When Ni$_{76}$P$_{24}$ glass (at.%) is calculated with r2SCAN (remark: a learned potential made the glass), the density is 7.99 g/cm^3.
When monoclinic Mg$_{2}$Nb$_{2}$O$_{7}$ (#12) is calculated with r2SCAN, the elastic constant C$_{44}$ is 23.7 GPa, the elastic constant C$_{55}$ is 27.9 GPa, the elastic constant C$_{66}$ is 14.1 GPa, the elastic constant C$_{15}$ is 17.9 GPa, the elastic constant C$_{25}$ is 2.8 GPa and the elastic constant C$_{35}$ is -4.0 GPa.